First-principles data

Ti2Co3Si (space group P63/mmc) was studied in r2SCAN, where its net moment equals 0.02 μB per atom.
Within r²SCAN+rVV10, Cs2NaPa3S8 (space group R3m) is found to have a net moment of 0.14 μB per atom.
Within r2SCAN, CsPu2F6 (space group C2/m) is found to have a net moment of 1.22 μB per atom.
Within r²SCAN+rVV10, AsTeCl (space group P63mc) is found to have a net moment of 0.00 μB per atom.
Zn2PdBr6 (space group C2/m) was studied in optB86b-vdW, where its net moment equals 0.00 μB per atom.
Within r²SCAN+U, Ag2NiGaF7 weberite is found to have a net moment of 0.00 μB per atom.
Co7NiPt2 (space group P4/mmm) was studied in r2SCAN, where its net moment equals 1.53 μB per atom.
Y3Co3Sn (space group Cmcm) was studied in HSE06, where its net moment equals 0.53 μB per atom.
PmP2O6Br (space group P21/c) was studied in r²SCAN+rVV10 (remark: 4f moments left out), where its net moment equals 0.00 μB per atom.
Sn7Nb4O24 (space group C2/m) was studied in r2SCAN, where its net moment equals 0.00 μB per atom.
Pt3Ga3Si4 (space group Im-3m) was studied in r2SCAN, where its net moment equals 0.00 μB per atom.
Within r²SCAN+rVV10, Tl3MgPu2S6 (space group C2/m) is found to have a net moment of 0.75 μB per atom.